Computed values

crystal  space group  functional  splitting of the top two valence bands [eV]
Li$_{4}$GaAl$_{3}$O$_{8}$  R-3m, No. 166  r2SCAN  0.00
Er3Al5O12  Ia-3d  r2SCAN  0.00
C$_{4}$H$_{4}$N$_{6}$  Fdd2, No. 43  r2SCAN+rVV10  0.00
strontium carbonate (SrCO$_{3}$)  P2$_{1}$/m, No. 11  r2SCAN  0.38
Ag$_{2}$Pd(NO$_{2}$)$_{4}$  P2$_{1}$/c, No. 14  r2SCAN  0.00
Sr$_{3}$Mg$_{2}$Cu$_{2}$P$_{4}$  P-3m1, No. 164  r2SCAN  0.00
C$_{13}$H$_{9}$NOS  P2$_{1}$, No. 4  r2SCAN+rVV10  0.00
Rb$_{2}$AgNbS$_{4}$  Fddd, No. 70  r2SCAN+rVV10  0.00
AgZn$_{2}$GaTe$_{4}$  I-42m, No. 121  r2SCAN+rVV10  0.00
K3AlP2  P-1  r2SCAN+rVV10  0.06
LiAgPo  F-43m  r2SCAN+rVV10  0.00
silver orthoborate (Ag$_{3}$BO$_{3}$)  R-3c, No. 167  r2SCAN  0.04
SrGe$_{2}$As$_{2}$  P4$_{2}$mc, No. 105  r2SCAN+rVV10  1.09
CaCN2  R-3m  r2SCAN  0.00
zinc selenate (ZnSeO$_{4}$)  Pnma, No. 62  r2SCAN  0.00
Rb$_{2}$MgI$_{2}$Cl$_{2}$  I4/mmm, No. 139  r2SCAN+rVV10  0.00
La$_{4}$N$_{2}$S$_{3}$  C2/m, No. 12  r2SCAN+rVV10  0.53
BaIrH$_{5}$  Pna2$_{1}$, No. 33  r2SCAN  0.00
AlAs$_{3}$S$_{5}$Cl$_{4}$  P2$_{1}$/m, No. 11  r2SCAN+rVV10  0.00
WMo$_{3}$Se$_{4}$S$_{4}$  P3m1, No. 156  r2SCAN+rVV10  0.07
Cs3KTl2H6  P-3m1  r2SCAN+rVV10  1.19
BaY$_{2}$Si$_{2}$O$_{7}$F$_{2}$  P-1, No. 2  r2SCAN  0.19
K$_{5}$OI$_{2}$Br  Immm, No. 71  r2SCAN+rVV10  0.34
CdIn$_{2}$F$_{8}$  C2/m, No. 12  r2SCAN  0.25